First-principles data

Crystal & Symmetry & Functional & Magnetic moment [μB per formula unit] \\
\hline
tetradymite (Bi14Te13S8) & R-3 & r²SCAN+rVV10 & 0.00 \\